Cu3TiSe4 (P-43m, no. 215) was studied in r²SCAN, where its ε2^inter(0.5 eV) equals 8.7, its ε2^inter(0.75 eV) equals 2.3, its ε2^inter(1 eV) equals 3.9, its ε2^inter(1.25 eV) equals 3.3, its ε2^inter(1.5 eV) equals 0.62 and its ε2^inter(2 eV) equals 0.92.
Within r²SCAN, Ba2IrO6 (P6_3mc, no. 186) is found to have an average Ba Bader charge of 1.65 e, an average Ir Bader charge of 2.53 e and an average O Bader charge of -0.97 e.
Within r²SCAN, Si5Sn (P3m1, no. 156) is found to have a cell volume per atom of 22.4 Å³ per atom.
Within r²SCAN, Tb11In6Ge4 (I4/mmm) is found to have a density of states at the Fermi energy of 0.40 per eV per atom.